Within r2SCAN, LiCuS (P63/mmc, #194) is found to have a cell volume V of 88.68 Å³, a number of formula units Z of 2 and a volume per atom of 14.78 Å³.
Within r2SCAN, Na2ZnGeO4 (Pc, #7) is found to have a cell volume V of 211.7 Å³, a number of atoms in the cell of 16 and a volume per atom of 13.23 Å³.
SrMg5Sn3N8 (P1, #1) was studied in r2SCAN, where its cell volume V equals 260.3 Å³ and its number of formula units Z equals 1.
KCuTe (P63/mmc, #194) was studied in r2SCAN+rVV10, where its cell volume V (6 atoms) equals 167.6 Å³.
Within r2SCAN, TlAlGeO4 (P31c, #159) is found to have a cell volume V of 222.3 Å³ and a number of atoms in the cell of 14.
Within LDA, Sc2AsS (R-3m, #166) is found to have a cell volume V (hexagonal axes) of 215.9 Å³, a number of formula units Z of 3 and a volume per atom of 17.99 Å³.
Si7Se12S2 (I-42d, #122) was studied in HSE06, where its cell volume V (84 atoms) equals 2669 Å³.
Within r2SCAN+SOC, InAlGaAs2Sb (Cm, #8) is found to have a cell volume V of 642.8 Å³ and a number of atoms in the cell of 24.
GeS (Pmn21) was studied in r2SCAN+rVV10, where its cell volume V (Z = 2) equals 93.76 Å³ and its volume per atom equals 23.44 Å³.
RbHTe (P21/m, #11) was studied in SevenNet-0 (machine-learned potential), where its cell volume V equals 211.4 Å³, its number of formula units Z equals 2 and its volume per atom equals 35.24 Å³.
Mo2Ru (P-3m1) was studied in HSE06, where its cell volume V (Z = 2) equals 88.73 Å³ and its volume per atom equals 14.79 Å³.
LaPdBi2 (P21/m, #11) was studied in r2SCAN+rVV10, where its cell volume V (Z = 2) equals 217.0 Å³.
Within HSE06, Sc4AsSbPBi (P2/m, #10) is found to have a cell volume V (8 atoms) of 183.2 Å³.
Within r2SCAN+rVV10, K2TlTaTe4 (I-4, #82) is found to have a cell volume V (Z = 2) of 664.0 Å³ and a volume per atom of 41.50 Å³.
Be2TaBO6 (Ibam, #72) was studied in r2SCAN, where its cell volume V equals 375.6 Å³ and its number of atoms in the cell equals 40.
LiLa2AgO2S2 (P-4m2) was studied in PBEsol, where its cell volume V (Z = 1) equals 140.0 Å³ and its volume per atom equals 17.51 Å³.